DFT-r2SCAN gives AgNa$_2$As (Cmcm) a cell volume (16 atoms) of 362.9 Å³. rev-vdW-DF2 gives Mg2In2O3Te2 (P-3m1) a cell volume (Z = 1) of 166.7 Å³ and a volume per atom of 18.53 Å³.